DFT results

Br₆In₂MgSn (space group R3), 119Sn nuclear gamma resonance (NGR) spectrum | r²SCAN+rVV10 | Sn isomer shift relative to CaSnO₃ or SnO₂: 4.25 mm/s | quadrupolar splitting for Sn: -0.14 mm/s | Vzz at the Sn nucleus: 1.73 ×10²¹ V/m² | quadrupole asymmetry parameter for tin: 0.00
O₈SnTi₃ (space group Immm), 119Sn nuclear gamma resonance (NGR) spectrum | r²SCAN | Sn isomer shift relative to CaSnO₃ or SnO₂: 0.04 mm/s | quadrupolar splitting for Sn: -0.32 mm/s | Vzz at the Sn nucleus: 3.62 ×10²¹ V/m² | quadrupole asymmetry parameter for tin: 0.67
La2Rh4SnP3 (space group P-4m2), 119Sn Mössbauer spectrum | r²SCAN | Sn isomer shift relative to CaSnO₃ or SnO₂: 1.89 mm/s | quadrupolar splitting for Sn: 1.81 mm/s | Vzz at the Sn nucleus: -21.8 ×10²¹ V/m² | quadrupole asymmetry parameter for tin: 0.00
K₂PuSnTe₄ (space group P2/m), 119Sn nuclear gamma resonance (NGR) spectrum | r²SCAN+rVV10 | Sn isomer shift relative to CaSnO₃ or SnO₂: 3.00 mm/s | quadrupolar splitting for Sn: -0.19 mm/s | Vzz at the Sn nucleus: 2.25 ×10²¹ V/m² | quadrupole asymmetry parameter for tin: 0.04
LaSbSn₂ (space group P4/mmm), 119Sn nuclear gamma resonance (NGR) spectrum | r²SCAN+rVV10 | Sn isomer shift relative to CaSnO₃ or SnO₂: 2.56 mm/s | quadrupolar splitting for Sn: -1.33 mm/s | Vzz at the Sn nucleus: 15.8 ×10²¹ V/m² | quadrupole asymmetry parameter for tin: 0.30
Cu2MnSn (space group Fm-3m), 119Sn Mössbauer spectrum | r²SCAN | Sn isomer shift relative to CaSnO₃ or SnO₂: 1.44 mm/s | quadrupolar splitting for Sn: 0.00 mm/s
Cu3Sn3S8 (space group R-3m), 119Sn Mössbauer spectrum | r²SCAN | Sn isomer shift relative to CaSnO₃ or SnO₂: 1.29 mm/s | quadrupolar splitting for Sn: -0.41 mm/s | Vzz at the Sn nucleus: 4.85 ×10²¹ V/m² | quadrupole asymmetry parameter for tin: 0.25
Ag₃Ga₂Sn₂ (space group P-1), 119Sn nuclear gamma resonance (NGR) spectrum | r²SCAN | Sn isomer shift relative to CaSnO₃ or SnO₂: 2.61 mm/s | quadrupolar splitting for Sn: 0.71 mm/s | Vzz at the Sn nucleus: -8.14 ×10²¹ V/m² | quadrupole asymmetry parameter for tin: 0.54
AlBaSn (space group Pnma), 119Sn nuclear gamma resonance (NGR) spectrum | r²SCAN | Sn isomer shift relative to CaSnO₃ or SnO₂: 2.00 mm/s | quadrupolar splitting for Sn: -0.83 mm/s | Vzz at the Sn nucleus: 9.77 ×10²¹ V/m² | quadrupole asymmetry parameter for tin: 0.35
CaMnSn (space group P4/nmm), 119Sn nuclear gamma resonance (NGR) spectrum | r²SCAN | Sn isomer shift relative to CaSnO₃ or SnO₂: 1.74 mm/s | quadrupolar splitting for Sn: -0.15 mm/s | Vzz at the Sn nucleus: 1.83 ×10²¹ V/m² | quadrupole asymmetry parameter for tin: 0.00
GdPtSn (space group Pnma), 119Sn nuclear gamma resonance (NGR) spectrum | r²SCAN | Sn isomer shift relative to CaSnO₃ or SnO₂: 1.63 mm/s | quadrupolar splitting for Sn: -0.79 mm/s | Vzz at the Sn nucleus: 9.55 ×10²¹ V/m² | quadrupole asymmetry parameter for tin: 0.08
Ag₂S₂Se₂SnSr (space group C2), 119Sn nuclear gamma resonance (NGR) spectrum | r²SCAN+rVV10 | Sn isomer shift relative to CaSnO₃ or SnO₂: 1.48 mm/s | quadrupolar splitting for Sn: 0.16 mm/s | Vzz at the Sn nucleus: -1.86 ×10²¹ V/m² | quadrupole asymmetry parameter for tin: 0.18
AgLa₅Sn₂ (space group I4/mmm), 119Sn nuclear gamma resonance (NGR) spectrum | r²SCAN | Sn isomer shift relative to CaSnO₃ or SnO₂: 1.90 mm/s | quadrupolar splitting for Sn: -0.74 mm/s | Vzz at the Sn nucleus: 8.59 ×10²¹ V/m² | quadrupole asymmetry parameter for tin: 0.45
Al₃SnY₂ (space group Pmm2), 119Sn nuclear gamma resonance (NGR) spectrum | r²SCAN | Sn isomer shift relative to CaSnO₃ or SnO₂: 1.63 mm/s | quadrupolar splitting for Sn: 0.36 mm/s | Vzz at the Sn nucleus: -4.29 ×10²¹ V/m² | quadrupole asymmetry parameter for tin: 0.16
Mg2ZnSn (space group P4/mmm), 119Sn Mössbauer spectrum | r²SCAN | Sn isomer shift relative to CaSnO₃ or SnO₂: 2.11 mm/s | quadrupolar splitting for Sn: 0.88 mm/s | Vzz at the Sn nucleus: -10.6 ×10²¹ V/m² | quadrupole asymmetry parameter for tin: 0.00
Ir2HfSn (space group P63/mmc), 119Sn Mössbauer spectrum | r²SCAN | Sn isomer shift relative to CaSnO₃ or SnO₂: 1.35 mm/s | quadrupolar splitting for Sn: -1.21 mm/s | Vzz at the Sn nucleus: 14.5 ×10²¹ V/m² | quadrupole asymmetry parameter for tin: 0.00
Mg₃Rh₂Sn₂ (space group R-3m), 119Sn nuclear gamma resonance (NGR) spectrum | r²SCAN | Sn isomer shift relative to CaSnO₃ or SnO₂: 1.65 mm/s | quadrupolar splitting for Sn: -1.69 mm/s | Vzz at the Sn nucleus: 20.4 ×10²¹ V/m² | quadrupole asymmetry parameter for tin: 0.00
Ga₄SnSr₂Zn₃ (space group P-4m2), 119Sn nuclear gamma resonance (NGR) spectrum | r²SCAN | Sn isomer shift relative to CaSnO₃ or SnO₂: 1.95 mm/s | quadrupolar splitting for Sn: 0.81 mm/s | Vzz at the Sn nucleus: -9.82 ×10²¹ V/m² | quadrupole asymmetry parameter for tin: 0.00